First-principles data

Cu2ZnGeSe2S2 (space group C2, monoclinic); r²SCAN; volume of the conventional unit cell: 321.1 Å³; number of atoms in the cell: 16
In3Al2BAs6 (space group P3m1, trigonal); optPBE-vdW; volume of the conventional unit cell: 302.9 Å³; number of formula units Z: 1; volume per atom: 25.24 Å³
Al5Co2MnPtNi (space group Pm, monoclinic); SevenNet-l3i5 (machine-learned potential); volume of the conventional unit cell (Z = 1): 125.8 Å³; volume per atom: 12.58 Å³
ZnZr2Sn (space group I4/mmm); LDA; volume of the conventional unit cell: 151.9 Å³; number of formula units Z: 2
Cd14SnSe16 (space group Pma2); r2SCAN+rVV10; volume of the conventional unit cell: 1766 Å³; number of formula units Z: 2
Ba2TiZrO6 (space group P4/mmm, tetragonal); PBEsol; volume of the conventional unit cell: 136.2 Å³; number of atoms in the cell: 10
Nb4CrFeB4 (space group P4/m); PBEsol; volume of the conventional unit cell: 111.4 Å³; number of atoms in the cell: 10; volume per atom: 11.14 Å³
Ba4Pd2Au (space group R-3m, rhombohedral); PET-OMAD-S (machine-learned potential); volume of the conventional unit cell (hexagonal axes, Z = 3): 682.3 Å³
Pb2GeCdTe4 (space group Cmmm, orthorhombic); PET-OMat-S (machine-learned potential); volume of the conventional unit cell: 512.2 Å³; number of formula units Z: 2; volume per atom: 32.01 Å³
Ta3VO10 (space group Pm); r2SCAN+D3(BJ); volume of the conventional unit cell (14 atoms): 186.1 Å³; volume per atom: 13.29 Å³
Zr2CBr2 MXene; rev-vdW-DF2; volume of the conventional unit cell: 99.85 Å³; number of atoms in the cell: 5; volume per atom: 19.97 Å³
Ca2Co3O5 (space group Cmmm, orthorhombic); r²SCAN; volume of the conventional unit cell (20 atoms): 235.0 Å³
zinkosite (ZnSO4); BLYP; volume of the conventional unit cell: 291.4 Å³; number of formula units Z: 4
Ca3ZnO4 (space group Imm2); r²SCAN; volume of the conventional unit cell (16 atoms): 243.6 Å³; volume per atom: 15.23 Å³
Na3Li(C2O4)2 (space group P1, triclinic); r2SCAN+rVV10; volume of the conventional unit cell: 172.6 Å³; number of formula units Z: 1
Na2TeI6 (space group R-3, rhombohedral); rVV10; volume of the conventional unit cell (hexagonal axes): 1034 Å³; number of atoms in the cell: 27
KBiHf2O6 (space group R3, rhombohedral); PBEsol; volume of the conventional unit cell (hexagonal axes): 412.2 Å³; number of formula units Z: 3
CaSO4 (space group Cmcm, orthorhombic); PET-OMAD-S (machine-learned potential); volume of the conventional unit cell (24 atoms): 333.2 Å³
Zr2NiCu (space group P2_1/m, monoclinic); r2SCAN+rVV10; volume of the conventional unit cell: 134.7 Å³; number of atoms in the cell: 8
TaNb3Co2Si4 (space group Cm); r²SCAN; volume of the conventional unit cell: 279.4 Å³; number of formula units Z: 2
hcp Mg (space group P6_3/mmc, hexagonal); RPBE; volume of the conventional unit cell (2 atoms): 47.17 Å³
MnNiP4 (space group P2/m, monoclinic); r²SCAN; volume of the conventional unit cell (6 atoms): 78.66 Å³; volume per atom: 13.11 Å³
rock-salt PbSe; SCAN; volume of the conventional unit cell (8 atoms): 233.1 Å³
GeSeS (space group P2_1/c, monoclinic); r²SCAN; volume of the conventional unit cell (12 atoms): 330.7 Å³